Computed values

TlPO3 [P-421c] by r2SCAN shifted to the HSE06 gap -> onset of direct absorption at 1 per μm 4.61 eV, calculated onset above band gap 0.08 eV, onset of direct absorption at 10 per μm 5.35 eV, direct absorption at 589 nm 0.00 per μm, efficiency of an ideal solar cell 0.5 μm thick by direct absorption 0.0 %
Ba2PbNpO6 (barium lead neptunium oxide) [C2/m] by r2SCAN shifted to the HSE06 gap -> onset of direct absorption at 1 per μm 3.18 eV, calculated onset above band gap 0.20 eV, onset of direct absorption at 10 per μm 3.29 eV, direct absorption at 589 nm 0.00 per μm, efficiency of an ideal solar cell 0.5 μm thick by direct absorption 2.9 %
LiAuI2 (lithium gold iodide) [R-3m] by r2SCAN+rVV10 shifted to the HSE06 gap -> onset of direct absorption at 1 per μm 3.81 eV, calculated onset above band gap 0.62 eV, onset of direct absorption at 10 per μm 4.64 eV, direct absorption at 589 nm 0.00 per μm, efficiency of an ideal solar cell 0.5 μm thick by direct absorption 0.5 %
Tl2Te2O5 [P21/c] by r2SCAN+rVV10 shifted to the HSE06 gap -> onset of direct absorption at 1 per μm 3.69 eV, calculated onset above band gap 0.29 eV, onset of direct absorption at 10 per μm 3.93 eV, direct absorption at 589 nm 0.00 per μm, efficiency of an ideal solar cell 0.5 μm thick by direct absorption 0.7 %
K2InGaBr4 [P2/m] by r2SCAN+rVV10 shifted to the HSE06 gap -> onset of direct absorption at 1 per μm 3.60 eV, calculated onset above band gap 0.29 eV, onset of direct absorption at 10 per μm 4.12 eV, direct absorption at 589 nm 0.00 per μm, efficiency of an ideal solar cell 0.5 μm thick by direct absorption 1.1 %
Y8Cu7MgO20 (yttrium copper magnesium oxide) [P1] by r2SCAN shifted to the HSE06 gap -> onset of direct absorption at 1 per μm 3.56 eV, calculated onset above band gap 0.40 eV, onset of direct absorption at 10 per μm 4.27 eV, direct absorption at 589 nm 0.00 per μm, efficiency of an ideal solar cell 0.5 μm thick by direct absorption 1.6 %
Ca2GaVO6 (calcium gallium vanadium oxide) [P2_1/c] by r2SCAN shifted to the HSE06 gap -> onset of direct absorption at 1 per μm 3.43 eV, calculated onset above band gap 0.14 eV, onset of direct absorption at 10 per μm 3.57 eV, direct absorption at 589 nm 0.00 per μm, efficiency of an ideal solar cell 0.5 μm thick by direct absorption 1.5 %
potassium phosphinate (KH2PO2) [C2/c] by r2SCAN shifted to the HSE06 gap -> onset of direct absorption at 1 per μm 7.13 eV, calculated onset above band gap 0.40 eV, onset of direct absorption at 10 per μm 7.56 eV, direct absorption at 589 nm 0.00 per μm, efficiency of an ideal solar cell 0.5 μm thick by direct absorption 0.0 %
LiTl2RhCl6 (lithium thallium rhodium chloride) [P-3m1] by r2SCAN+rVV10 shifted to the HSE06 gap -> onset of direct absorption at 1 per μm 3.25 eV, calculated onset above band gap 0.21 eV, onset of direct absorption at 10 per μm 4.54 eV, direct absorption at 589 nm 0.00 per μm, efficiency of an ideal solar cell 0.5 μm thick by direct absorption 2.4 %
copper(II) diselenite (CuSe2O5) [Pbcn] by r2SCAN shifted to the HSE06 gap -> onset of direct absorption at 1 per μm 3.04 eV, calculated onset above band gap 0.00 eV, onset of direct absorption at 10 per μm 3.71 eV, direct absorption at 589 nm 0.00 per μm, efficiency of an ideal solar cell 0.5 μm thick by direct absorption 3.8 %
C5H7BClNO2 [Pc] by r2SCAN+rVV10 shifted to the HSE06 gap -> onset of direct absorption at 1 per μm 4.55 eV, calculated onset above band gap 0.01 eV, onset of direct absorption at 10 per μm 4.61 eV, direct absorption at 589 nm 0.00 per μm, efficiency of an ideal solar cell 0.5 μm thick by direct absorption 0.0 %
C6H16Cl4CoN2 [C2/c] by r2SCAN+rVV10 shifted to the HSE06 gap -> onset of direct absorption at 1 per μm 4.82 eV, calculated onset above band gap 0.02 eV, onset of direct absorption at 10 per μm 6.78 eV, direct absorption at 589 nm 0.00 per μm, efficiency of an ideal solar cell 0.5 μm thick by direct absorption 0.0 %
K2NpF8 [I4/mmm] by r2SCAN shifted to the HSE06 gap -> onset of direct absorption at 1 per μm 4.84 eV, calculated onset above band gap 1.55 eV, onset of direct absorption at 10 per μm 4.96 eV, direct absorption at 589 nm 0.00 per μm, efficiency of an ideal solar cell 0.5 μm thick by direct absorption 0.1 %
LaMg2TaN4 [Pmn21] by r2SCAN shifted to the HSE06 gap -> onset of direct absorption at 1 per μm 4.16 eV, calculated onset above band gap 0.73 eV, onset of direct absorption at 10 per μm 4.47 eV, direct absorption at 589 nm 0.00 per μm, efficiency of an ideal solar cell 0.5 μm thick by direct absorption 0.0 %
Cs2LiIrBr6 [P-3m1] by r2SCAN+rVV10 shifted to the HSE06 gap -> onset of direct absorption at 1 per μm 3.30 eV, calculated onset above band gap 0.26 eV, onset of direct absorption at 10 per μm 4.48 eV, direct absorption at 589 nm 0.00 per μm, efficiency of an ideal solar cell 0.5 μm thick by direct absorption 2.2 %
CuAu2F8 (copper gold fluoride) [P-1] by r2SCAN+rVV10 shifted to the HSE06 gap -> onset of direct absorption at 1 per μm 3.66 eV, calculated onset above band gap 0.08 eV, onset of direct absorption at 10 per μm 4.57 eV, direct absorption at 589 nm 0.00 per μm, efficiency of an ideal solar cell 0.5 μm thick by direct absorption 0.7 %
V6O5F19 [P1] by r2SCAN+U+rVV10 shifted to the HSE06 gap -> onset of direct absorption at 1 per μm 3.59 eV, calculated onset above band gap 0.08 eV, onset of direct absorption at 10 per μm 5.25 eV, direct absorption at 589 nm 0.00 per μm, efficiency of an ideal solar cell 0.5 μm thick by direct absorption 0.8 %
Rb2KTlBr4 [P2/m] by r2SCAN+rVV10 shifted to the HSE06 gap -> onset of direct absorption at 1 per μm 4.70 eV, calculated onset above band gap 0.08 eV, onset of direct absorption at 10 per μm 5.22 eV, direct absorption at 589 nm 0.00 per μm, efficiency of an ideal solar cell 0.5 μm thick by direct absorption 0.0 %
C4H2Ag2O4 [P2_1/c] by r2SCAN+rVV10 shifted to the HSE06 gap -> onset of direct absorption at 1 per μm 3.28 eV, calculated onset above band gap 0.23 eV, onset of direct absorption at 10 per μm 3.38 eV, direct absorption at 589 nm 0.00 per μm, efficiency of an ideal solar cell 0.5 μm thick by direct absorption 2.3 %
silver(I) dicyanamide (AgC2N3) [P3_121] by r2SCAN+rVV10 shifted to the HSE06 gap -> onset of direct absorption at 1 per μm 4.52 eV, calculated onset above band gap 0.15 eV, onset of direct absorption at 10 per μm 4.71 eV, direct absorption at 589 nm 0.00 per μm, efficiency of an ideal solar cell 0.5 μm thick by direct absorption 0.0 %
NaFe2(SO3)2(OH)·H2O [P-1] by r2SCAN+U+rVV10 shifted to the HSE06 gap -> onset of direct absorption at 1 per μm 4.90 eV, calculated onset above band gap 1.41 eV, onset of direct absorption at 10 per μm 5.96 eV, direct absorption at 589 nm 0.00 per μm, efficiency of an ideal solar cell 0.5 μm thick by direct absorption 0.0 %
KNaBi2Cl8 (potassium sodium bismuth chloride) [P2/m] by r2SCAN shifted to the HSE06 gap with spin–orbit coupling -> onset of direct absorption at 1 per μm 3.09 eV, calculated onset above band gap 0.29 eV, onset of direct absorption at 10 per μm 3.44 eV, direct absorption at 589 nm 0.00 per μm, efficiency of an ideal solar cell 0.5 μm thick by direct absorption 3.4 %
Rb3KTl2Br6 (rubidium potassium thallium bromide) [C2/m] by r2SCAN+rVV10 shifted to the HSE06 gap -> onset of direct absorption at 1 per μm 4.60 eV, calculated onset above band gap 0.08 eV, onset of direct absorption at 10 per μm 5.05 eV, direct absorption at 589 nm 0.00 per μm, efficiency of an ideal solar cell 0.5 μm thick by direct absorption 0.0 %
C8H7KO2Se [P2_1/c] by r2SCAN+rVV10 shifted to the HSE06 gap -> onset of direct absorption at 1 per μm 3.95 eV, calculated onset above band gap 0.08 eV, onset of direct absorption at 10 per μm 4.33 eV, direct absorption at 589 nm 0.00 per μm, efficiency of an ideal solar cell 0.5 μm thick by direct absorption 0.1 %
FrNbF6 (francium niobium fluoride) [P4_2/mcm] by r2SCAN shifted to the HSE06 gap with spin–orbit coupling -> onset of direct absorption at 1 per μm 7.38 eV, calculated onset above band gap 0.03 eV, onset of direct absorption at 10 per μm 7.49 eV, direct absorption at 589 nm 0.00 per μm, efficiency of an ideal solar cell 0.5 μm thick by direct absorption 0.0 %
Rb3Pm2SmS6 (rubidium promethium samarium sulfide) [C2/m] by r2SCAN+rVV10 shifted to the HSE06 gap (remark: 4f levels left out) -> onset of direct absorption at 1 per μm 3.63 eV, calculated onset above band gap 0.50 eV, onset of direct absorption at 10 per μm 3.73 eV, direct absorption at 589 nm 0.00 per μm, efficiency of an ideal solar cell 0.5 μm thick by direct absorption 0.7 %
Rb3DyY2Se6 (rubidium dysprosium yttrium selenide) [C2/m] by r2SCAN+rVV10 shifted to the HSE06 gap (remark: 4f levels left out) -> onset of direct absorption at 1 per μm 3.55 eV, calculated onset above band gap 0.80 eV, onset of direct absorption at 10 per μm 3.62 eV, direct absorption at 589 nm 0.00 per μm, efficiency of an ideal solar cell 0.5 μm thick by direct absorption 0.8 %
TbCuW2O8 (terbium copper tungsten oxide) [P-1] by r2SCAN shifted to the HSE06 gap (remark: 4f levels left out) -> onset of direct absorption at 1 per μm 2.81 eV, calculated onset above band gap 0.04 eV, onset of direct absorption at 10 per μm 2.97 eV, direct absorption at 589 nm 0.00 per μm, efficiency of an ideal solar cell 0.5 μm thick by direct absorption 6.8 %
ScInTeO6 [P-31c] by r2SCAN shifted to the HSE06 gap -> onset of direct absorption at 1 per μm 3.93 eV, calculated onset above band gap 0.19 eV, onset of direct absorption at 10 per μm 5.22 eV, direct absorption at 589 nm 0.00 per μm, efficiency of an ideal solar cell 0.5 μm thick by direct absorption 0.1 %
AgSnF5 (silver tin fluoride) [C2/c] by r2SCAN shifted to the HSE06 gap -> onset of direct absorption at 1 per μm 3.74 eV, calculated onset above band gap 0.47 eV, onset of direct absorption at 10 per μm 6.90 eV, direct absorption at 589 nm 0.00 per μm, efficiency of an ideal solar cell 0.5 μm thick by direct absorption 0.8 %
PbGa2Br8 (lead gallium bromide) [C2/m] by r2SCAN shifted to the HSE06 gap with spin–orbit coupling -> onset of direct absorption at 1 per μm 3.99 eV, calculated onset above band gap 0.22 eV, onset of direct absorption at 10 per μm 4.02 eV, direct absorption at 589 nm 0.00 per μm, efficiency of an ideal solar cell 0.5 μm thick by direct absorption 0.0 %
C13H10Cl2O3 [P-1] by r2SCAN+rVV10 shifted to the HSE06 gap -> onset of direct absorption at 1 per μm 3.85 eV, calculated onset above band gap 0.02 eV, onset of direct absorption at 10 per μm 3.88 eV, direct absorption at 589 nm 0.00 per μm, efficiency of an ideal solar cell 0.5 μm thick by direct absorption 0.2 %